Simulation summary

1. monoclinic Hf₈C₂N₃ (#12): r2SCAN Drude plasma frequency calculated with r2SCAN 3.04 eV, r2SCAN resistivity of a square wire of width 8 nm at 300 K 56.8 uOhm cm, Ziman resistivity ρe-ph at T = 77 K 7.46 uOhm cm, r2SCAN Drude scattering time τ at 300 K 10.1 fs, phonon-limited (1/ρ)(dρ/dT) at T = 300 K from r2SCAN 0.402 % per K, ρ_max/ρ_min over crystal directions in r2SCAN 1.65